Q: What does r²SCAN with HSE06 band edges give for a missing Al atom in triclinic AlGa₃O₆ (space group P-1)?
A: The full width at half maximum of the emission band at 300 K for electron capture at charge -2 is 0.67 eV.

Task: estimate the r²SCAN with HSE06 band edges result for a Mg atom occupying an In lattice site in triclinic Ga₃InO₆ (space group P-1) (remark: further charges may be stable).
Answer: full width at half maximum of the emission band at 300 K for electron capture at charge 0 0.64 eV

Q: What does r²SCAN with HSE06 band edges give for a N atom occupying an O lattice site in orthorhombic Na₂UO₉P₂ (space group Pna2₁) (site 4a at 0.04 0.53 0.78)?
A: The full width at half maximum of the emission band at 300 K for electron capture at charge 0 is 0.77 eV.

Task: estimate the r²SCAN with HSE06 band edges result for a missing Si atom in monoclinic Be₂Si₂As₃P (space group C2) (remark: further charges may be stable).
Answer: full width at half maximum of the emission band at 300 K for electron capture at charge +1 0.31 eV